DFT results

Crystal	Space group	Method	Result
B$_{16}$Mg$_{7}$Tm	P6/mmm	DFT-PBEsol	volume of the unit cell (24 atoms) 233.8 Å³; volume per atom 9.740 Å³
Cd$_{3}$Te$_{5}$Zn$_{2}$	R3m	SevenNet-l3i5 (machine-learned potential)	unit cell volume (hexagonal axes) 1009 Å³; number of formula units Z 3
ceria (CeO2)	Fm-3m	DFT-PBEsol	volume of the unit cell 157.9 Å³; number of formula units Z 4
Fe$_{6}$IrRhTi$_{8}$	I4/mmm	PET-OMat-S (machine-learned potential)	unit cell volume (Z = 2) 431.0 Å³